Calculated properties

Task: estimate the r²SCAN+rVV10 result for SnTeS4 in P2/m.
Answer: volume 23.9 Å³/atom

Q: What does r²SCAN give for orthorhombic BaCa7Mg5 in Imm2, #44?
A: The mean Bader charge (Ba) is 0.95 e, the mean Bader charge (Ca) is 0.95 e and the mean Bader charge (Mg) is -1.51 e.

Task: estimate the r²SCAN+rVV10 result for amorphous arsenic-selenium-sulfur (37 at.% As, 24 at.% Se and 39 at.% S) (remark: a learned potential made the glass).
Answer: density 3.53 g/cm³

Task: estimate the r²SCAN + spin-orbit coupling result for electrons in hexagonal InS in P63/mmc, #194.
Answer: Seebeck coefficient at 600 K (doping 1e+18 per cm³) -371 μV/K, Seebeck coefficient at 600 K (doping 1e+19 per cm³) -185 μV/K and Seebeck coefficient at 600 K (doping 1e+20 per cm³) -71 μV/K

Task: estimate the r²SCAN result for a random alloy of SrxBa1−xO2 (x = 0.886) in I4/mmm, #139 (remark: The cell didn't keep the structure that is given, since the atoms of one kind of site moved 0.15 Å together, so its values are those of a distorted form).
Answer: mixing energy 1.2 meV/atom, interaction parameter 0.035 eV per shared site, density 4.71 g/cm³ and volume above Vegard's law 3.5 %

Q: What does r²SCAN give for orthorhombic MnFe5Al4 in Pmm2, #25?
A: The states at the Fermi level per eV per atom of its element (Mn 3d) is 0.54, the states at the Fermi level per eV per atom of its element (Fe 3d) is 0.58 and the states at the Fermi level per eV per atom of its element (Al 3p) is 0.19.

Task: estimate the r²SCAN result for monoclinic Ag2Cr2SiS6 in C2/m, #12.
Answer: distance to the next valence band of its spin 0.13 eV

Q: What does r²SCAN give for rhombohedral Mg4Ni5Bi4 in R3m, #160?
A: The unscreened plasma energy of free electrons is 4.01 eV, the least unscreened plasma energy over polarisations is 3.14 eV, the lowest plasmon is 14.30 eV, the sunlight absorbed by an opaque piece is 46 %, the daylight through a 10 nm film is 32 % and the width of hyperbolic range is 0.00 eV.

Q: What does r²SCAN give for SrCoSbO5 in P21/c?
A: The energy of formation is -1.90 eV/atom.

Q: What does r²SCAN give for orthorhombic RbPdH2 in Cmcm, #63?
A: The absorption of a small sphere in water (400 to 700 nm) is 17 μm²/μm³ and the absorption of a small sphere in water (700 to 1350 nm) is 14 μm²/μm³.

Q: What does PET-OMat-S (machine-learned potential) give for Na2Ag2ThS4 in C2/m?
A: The lowest optical phonon at the zone centre (negative if imaginary) is 19.49 cm⁻¹.

Q: What does r²SCAN+rVV10 give for tetragonal Cs2Mg2SbBi in P4mm, #99?
A: The hole mass (harmonic mean over directions) is 0.483 m_e.

Task: estimate the r²SCAN+rVV10 result for monoclinic C10H11N3O in Cc, #9.
Answer: bulk over shear modulus 2.04, longitudinal sound speed 3.98 km/s, transverse sound speed 2.17 km/s, mean sound speed 2.42 km/s, Debye temperature 342 K and minimum lattice thermal conductivity 1.0 W/(m K)

Task: estimate the r²SCAN with HSE06 band edges result for a Se self-interstitial (Se_i) in cubic ZnSe.
Answer: emission width at 300 K (electron capture at charge +1) 0.27 eV

Q: What does G₀W₀@r²SCAN give for cubic Mg3Al2Si3O12 in Ia-3d, #230 (on the r2SCAN structure)?
A: The calculated band gap is 8.65 eV.
Experiment gives it a band gap of 8.7 eV (pyrope, 300 K, normal-incidence specular reflectance).

Task: estimate the r²SCAN result for tetragonal Ti4VAu3 in P4/mmm, #123.
Answer: sizes of spin moments (with spin-orbit coupling, V) 1.06 μB and net spin moment (with spin-orbit coupling) 0.83 μB per formula unit

Task: estimate the r²SCAN result for VCrRhIr in Pmmm.
Answer: bulk modulus 241 GPa

Task: estimate the r²SCAN result for monoclinic Ca2GdSbO6 in Pc, #7.
Answer: energy of formation -2.91 eV/atom

Q: What does DD-RSH-CAM give for interstitial H (H_i) in hexagonal SrBe3O4 in P-62c, #190?
A: The transition level above valence band (+1/-1) is 4.65 eV and the transition level below conduction band (+1/-1) is 3.06 eV.

Task: estimate the r²SCAN+rVV10 result for hexagonal Pt2B(0001) on triclinic Bi4O7(110) (remark: this method failed a lab check: work of separation).
Answer: work of separation 1.16 J/m²

Q: What does r²SCAN give for hexagonal UIrSn in P-62m, #189?
A: The density is 14.2 g/cm³.

Q: What does r²SCAN give for rhombohedral ScCl in R-3m, #166?
A: The spin polarisation of the current, negative for the minority spin is 42 %, the lowest plasma frequency of any direction is 0.44 eV, the highest plasma frequency of any direction is 1.47 eV, the resistivity times mean free path is 61.4 10⁻¹⁶ Ω m², the resistivity times mean free path, along the best axis is 45.8 10⁻¹⁶ Ω m² and the resistivity times mean free path, along the worst axis is 189.8 10⁻¹⁶ Ω m².

Q: What does revTPSS give for tetragonal ordered TaSi1.5Ge0.5C2 in I-4m2, #119 (remark: doubtful)?
A: The density of states within about 0.2 eV of the Fermi level is 0.500 states/eV per atom.

Task: estimate the r²SCAN result for hexagonal Ti6NiS2 in P-62m, #189.
Answer: unscreened plasma energy of free electrons 2.78 eV, least unscreened plasma energy over polarisations 1.33 eV, lowest plasmon 11.84 eV, plasmonic quality −ε1/ε2 at 633 nm 0.09, sunlight absorbed by an opaque piece 40 % and daylight through a 10 nm film 20 %